Q: What does CHGNet 0.3.0 (machine-learned potential) give for Au2NaKRb4O2 [P4/mmm, tetragonal]?
A: The unit cell volume is 317.2 Å³, the number of formula units Z is 1 and the volume per atom is 31.72 Å³.

Task: estimate the DFT (PBEsol) result for Cd3MgO4 [P-43m, cubic].
Answer: conventional cell volume 119.4 Å³, number of atoms in the cell 8 and volume per atom 14.93 Å³